Computed values

| Compound | Space group | Functional | Volume [Å³/atom] |
|---|---|---|---|
| monoclinic C7H4NO4Rh | P21/c | r2SCAN+rVV10 | 11 |
| LiZnGa3As4 | P-42m | r²SCAN | 21 |
| hexagonal Fe3ZnSn2 | P6/mmm | r²SCAN | 17 |
| orthorhombic Fe2BC | Amm2 | WC | 8 |